{"formula": "Sr2Au4ZnIn3", "sg": "P-4m2", "xc": "r²SCAN", "electrons per atom (filled shells, Au 5d)": 9.7, "band centre from the Fermi level (filled shells, Au 5d) [eV]": -4.81, "electrons per atom (filled shells, Zn 3d)": 10, "band centre from the Fermi level (filled shells, Zn 3d) [eV]": -7.42, "electrons per atom (filled shells, In 5s)": 1.5, "band centre from the Fermi level (filled shells, In 5s) [eV]": -5.64}
{"formula": "La4Mg5Sn6", "sg": "Cmc21", "xc": "r²SCAN", "electrons per atom (filled shells, La 5d)": 2.1, "band centre from the Fermi level (filled shells, La 5d) [eV]": -2.08, "electrons per atom (filled shells, La 4f)": 0.1, "band centre from the Fermi level (filled shells, La 4f) [eV]": -1.26, "electrons per atom (filled shells, Sn 5s)": 1.5, "band centre from the Fermi level (filled shells, Sn 5s) [eV]": -7.41}
{"formula": "RbBi2Br7", "sg": "P-1", "xc": "r²SCAN+rVV10", "electrons per atom (filled shells, Rb 4p)": 6.0, "band centre from the valence band top (filled shells, Rb 4p) [eV]": -9.49, "electrons per atom (filled shells, Bi 6s)": 2.0, "band centre from the valence band top (filled shells, Bi 6s) [eV]": -9.39, "electrons per atom (filled shells, Bi 6p)": 2.0, "electrons per atom (filled shells, Br 4p)": 5.4}
{"formula": "Ba2Sc2(B2O5)(BO3)2", "sg": "C2/c", "xc": "r²SCAN", "electrons per atom (filled shells, Ba 5p)": 5.9, "band centre from the valence band top (filled shells, Ba 5p) [eV]": -10.64, "electrons per atom (filled shells, Sc 3d)": 1.2, "band centre from the valence band top (filled shells, Sc 3d) [eV]": -3.33, "electrons per atom (filled shells, B 2p)": 1.0, "band centre from the valence band top (filled shells, B 2p) [eV]": -4.49}
{"formula": "C10H10Br4I2N2O2U", "sg": "P-1", "xc": "r²SCAN+rVV10", "electrons per atom (filled shells, I 5p)": 4.8, "band centre from the valence band top (filled shells, I 5p) [eV]": -1.20, "electrons per atom (filled shells, Br 4p)": 5.4, "band centre from the valence band top (filled shells, Br 4p) [eV]": -0.84}
{"formula": "Ti5TaIr6", "sg": "Immm", "xc": "r²SCAN", "electrons per atom (filled shells, Ti 3d)": 2.8, "band centre from the Fermi level (filled shells, Ti 3d) [eV]": -2.69, "electrons per atom (filled shells, Ta 5d)": 4.1, "band centre from the Fermi level (filled shells, Ta 5d) [eV]": -2.60, "electrons per atom (filled shells, Ir 5d)": 7.9, "band centre from the Fermi level (filled shells, Ir 5d) [eV]": -3.48}
{"formula": "Hf2MnPt", "sg": "P4/mmm", "xc": "r²SCAN", "electrons per atom (filled shells, Hf 5d)": 3.0, "band centre from the Fermi level (filled shells, Hf 5d) [eV]": -2.90, "electrons per atom (filled shells, Mn 3d)": 6.0, "band centre from the Fermi level (filled shells, Mn 3d) [eV]": -1.60, "electrons per atom (filled shells, Pt 5d)": 8.9, "band centre from the Fermi level (filled shells, Pt 5d) [eV]": -4.50}
{"formula": "C14H18F6N2O2", "sg": "P-1", "xc": "r²SCAN+rVV10", "electrons per atom (filled shells, C 2p)": 2.6, "band centre from the valence band top (filled shells, C 2p) [eV]": -4.85, "electrons per atom (filled shells, H 1s)": 0.7, "band centre from the valence band top (filled shells, H 1s) [eV]": -4.64, "electrons per atom (filled shells, O 2p)": 4.6, "band centre from the valence band top (filled shells, O 2p) [eV]": -2.76}
{"formula": "MnCrSnCl6", "sg": "Cc", "xc": "r²SCAN+U+rVV10", "electrons per atom (filled shells, Mn 3d)": 5.2, "band centre from the valence band top (filled shells, Mn 3d) [eV]": -4.12, "electrons per atom (filled shells, Cr 3d)": 4.6, "band centre from the valence band top (filled shells, Cr 3d) [eV]": -1.92, "electrons per atom (filled shells, Sn 5s)": 1.9, "band centre from the valence band top (filled shells, Sn 5s) [eV]": -5.54}
{"formula": "La2CuAu", "sg": "Pmn21", "xc": "r²SCAN", "electrons per atom (filled shells, Au 5d)": 9.5, "band centre from the Fermi level (filled shells, Au 5d) [eV]": -5.24}
{"formula": "V2Co3Pt4", "sg": "C2/m", "xc": "r²SCAN", "electrons per atom (filled shells, V 3d)": 3.9, "band centre from the Fermi level (filled shells, V 3d) [eV]": -2.34, "electrons per atom (filled shells, Co 3d)": 7.7, "band centre from the Fermi level (filled shells, Co 3d) [eV]": -2.68, "electrons per atom (filled shells, Pt 5d)": 8.9, "band centre from the Fermi level (filled shells, Pt 5d) [eV]": -4.22}
{"formula": "La5ZnSn2", "sg": "I4/mcm", "xc": "r²SCAN", "electrons per atom (filled shells, La 5d)": 2.3, "band centre from the Fermi level (filled shells, La 5d) [eV]": -1.41, "electrons per atom (filled shells, La 4f)": 0.1, "band centre from the Fermi level (filled shells, La 4f) [eV]": -1.00, "electrons per atom (filled shells, Zn 3d)": 9.9, "band centre from the Fermi level (filled shells, Zn 3d) [eV]": -6.85}